Computed values

At the r2SCAN+rVV10 with HSE06 band edges level, a Ga self-interstitial in luzonite-type InGa3As4 (in the growth that favours it most) (remark: further charges may be stable) shows a formation energy with Fermi level in mid gap of 2.53 eV.